{"formula": "ScTi2", "sg": "Cmcm, #63", "xc": "r2SCAN meta-GGA", "electrons per atom (filled shells, Sc 3d)": 1.9, "band centre from the Fermi level (filled shells, Sc 3d) [eV]": -1.20, "electrons per atom (filled shells, Ti 3d)": 2.9, "band centre from the Fermi level (filled shells, Ti 3d) [eV]": -1.17}
{"formula": "La3NiRh2InSn2", "sg": "Amm2, #38", "xc": "r2SCAN meta-GGA", "electrons per atom (filled shells, Rh 4d)": 8.4, "band centre from the Fermi level (filled shells, Rh 4d) [eV]": -2.14, "electrons per atom (filled shells, In 5s)": 1.2, "band centre from the Fermi level (filled shells, In 5s) [eV]": -5.46, "electrons per atom (filled shells, In 5p)": 2.1, "band centre from the Fermi level (filled shells, In 5p) [eV]": -2.31}
{"formula": "Zr4NiCuP2", "sg": "Pm, #6", "xc": "r2SCAN meta-GGA", "electrons per atom (filled shells, P 3p)": 3.8, "band centre from the Fermi level (filled shells, P 3p) [eV]": -4.27}
{"formula": "C7H7LiO4", "sg": "P2_1/c, #14", "xc": "r2SCAN+rVV10", "electrons per atom (filled shells, H 1s)": 0.6, "band centre from the valence band top (filled shells, H 1s) [eV]": -6.27, "electrons per atom (filled shells, C 2p)": 2.7, "band centre from the valence band top (filled shells, C 2p) [eV]": -4.78, "electrons per atom (filled shells, O 2p)": 4.8, "band centre from the valence band top (filled shells, O 2p) [eV]": -4.11}
{"formula": "TiWN2", "sg": "P4/mmm, #123", "xc": "r2SCAN meta-GGA", "electrons per atom (filled shells, Ti 3d)": 2.6, "band centre from the Fermi level (filled shells, Ti 3d) [eV]": -3.99, "electrons per atom (filled shells, W 5d)": 4.2, "band centre from the Fermi level (filled shells, W 5d) [eV]": -4.72, "electrons per atom (filled shells, N 2p)": 4.2, "band centre from the Fermi level (filled shells, N 2p) [eV]": -6.66}
{"formula": "MoPt2Au", "sg": "P4/mmm, #123", "xc": "r2SCAN meta-GGA", "electrons per atom (filled shells, Mo 4d)": 5.1, "band centre from the Fermi level (filled shells, Mo 4d) [eV]": -3.16, "electrons per atom (filled shells, Pt 5d)": 8.9, "band centre from the Fermi level (filled shells, Pt 5d) [eV]": -3.74, "electrons per atom (filled shells, Au 5d)": 9.7, "band centre from the Fermi level (filled shells, Au 5d) [eV]": -4.21}
{"formula": "Hf3CPN", "sg": "P-3m1, #164", "xc": "r2SCAN meta-GGA", "electrons per atom (filled shells, N 2p)": 4.1, "band centre from the Fermi level (filled shells, N 2p) [eV]": -5.68}
{"formula": "BaAu5", "sg": "P6/mmm, #191", "xc": "r2SCAN meta-GGA", "electrons per atom (filled shells, Ba 5p)": 6.0, "band centre from the Fermi level (filled shells, Ba 5p) [eV]": -13.95, "electrons per atom (filled shells, Au 5d)": 9.8, "band centre from the Fermi level (filled shells, Au 5d) [eV]": -4.56}